{"compound": "AgPS", "space_group": "Pnma", "method": "PET-OMat-S (machine-learned potential)", "shear modulus (Hill average) [GPa]": 18.49, "Young's modulus (Hill average) [GPa]": 49.64, "Poisson's ratio (Hill average)": 0.342, "longitudinal speed of sound in a polycrystal [km/s]": 4.163, "transverse speed of sound in a polycrystal [km/s]": 2.039, "elastic Debye temperature [K]": 246.1}
{"compound": "SrAgO2", "space_group": "P4/mmm", "method": "SevenNet-l3i5 (machine-learned potential)", "shear modulus (Hill average) [GPa]": 41.56, "Young's modulus (Hill average) [GPa]": 107.0, "elastic constant C11 [GPa]": 221.7, "elastic constant C12 [GPa]": 79.11, "elastic constant C13 [GPa]": 21.71, "elastic constant C33 [GPa]": 122.5}
{"compound": "Zn3Al2S5Se", "space_group": "R3", "method": "PET-OMat-S (machine-learned potential)", "shear modulus (Hill average) [GPa]": 26.78, "Young's modulus (Hill average) [GPa]": 67.50, "elastic constant C11 [GPa]": 78.45, "elastic constant C12 [GPa]": 29.90, "elastic constant C13 [GPa]": 24.74, "elastic constant C33 [GPa]": 109.7}
{"compound": "AsSb2SeY4", "space_group": "P2/m", "method": "PET-MAD-S 1.6 (machine-learned potential)", "shear modulus (Hill average) [GPa]": 42.07, "Young's modulus (Hill average) [GPa]": 103.9, "Poisson's ratio (Hill average)": 0.234, "longitudinal speed of sound in a polycrystal [km/s]": 4.582, "transverse speed of sound in a polycrystal [km/s]": 2.698, "elastic Debye temperature [K]": 296.6}
{"compound": "MgP2Sn", "space_group": "I-42d", "method": "PBEsol", "shear modulus (Hill average) [GPa]": 25.90, "Young's modulus (Hill average) [GPa]": 68.03, "elastic constant C11 [GPa]": 83.43, "elastic constant C12 [GPa]": 48.60, "elastic constant C13 [GPa]": 50.64}
{"compound": "Al6Ba4O12S", "space_group": "I-43m", "method": "MACE-MPA-0 (machine-learned potential)", "shear modulus (Hill average) [GPa]": 34.11, "Young's modulus (Hill average) [GPa]": 87.85, "elastic constant C11 [GPa]": 102.8, "elastic constant C12 [GPa]": 52.07, "elastic constant C44 [GPa]": 41.56, "Poisson's ratio (Hill average)": 0.288}
{"compound": "LuAu4", "space_group": "I4/mmm", "method": "PET-OMAD-S (machine-learned potential)", "shear modulus (Hill average) [GPa]": 27.32, "Young's modulus (Hill average) [GPa]": 76.41, "elastic constant C11 [GPa]": 158.0, "elastic constant C12 [GPa]": 124.4, "elastic constant C13 [GPa]": 100.6, "elastic constant C33 [GPa]": 163.7}
{"compound": "CuGa2S2Sb", "space_group": "I-4m2", "method": "PBEsol", "shear modulus (Hill average) [GPa]": 30.09, "Young's modulus (Hill average) [GPa]": 78.81, "elastic constant C11 [GPa]": 117.5, "elastic constant C12 [GPa]": 35.71, "elastic constant C13 [GPa]": 55.96, "elastic constant C33 [GPa]": 91.46}
{"compound": "B3InP2Sb2", "space_group": "C2", "method": "MACE-MPA-0 (machine-learned potential)", "shear modulus (Hill average) [GPa]": 27.05, "Young's modulus (Hill average) [GPa]": 73.75, "Poisson's ratio (Hill average)": 0.363, "Vickers hardness (empirical estimate) [GPa]": 4.084, "longitudinal speed of sound in a polycrystal [km/s]": 4.903, "transverse speed of sound in a polycrystal [km/s]": 2.272}
{"compound": "CrCuGa2Ir2V2", "space_group": "P-4m2", "method": "MACE-MPA-0 (machine-learned potential)", "shear modulus (Hill average) [GPa]": 55.60, "Young's modulus (Hill average) [GPa]": 151.7, "elastic constant C11 [GPa]": 306.4, "elastic constant C12 [GPa]": 81.12, "elastic constant C13 [GPa]": 171.8, "elastic constant C33 [GPa]": 211.8}
{"compound": "BiIPb2", "space_group": "R-3m", "method": "PBEsol", "shear modulus (Hill average) [GPa]": 17.53, "Young's modulus (Hill average) [GPa]": 44.98, "elastic constant C11 [GPa]": 60.27, "elastic constant C12 [GPa]": 21.21, "elastic constant C13 [GPa]": 26.44, "elastic constant C33 [GPa]": 43.66}
{"compound": "Co2GeNb2Si", "space_group": "P-4m2", "method": "PBEsol", "shear modulus (Hill average) [GPa]": 110.4, "Young's modulus (Hill average) [GPa]": 280.7, "energy of mixing from NbCoGe and NbCoSi in the F-43m structure [meV/atom]": 0.348, "Poisson's ratio (Hill average)": 0.271, "longitudinal speed of sound in a polycrystal [km/s]": 6.792, "transverse speed of sound in a polycrystal [km/s]": 3.805}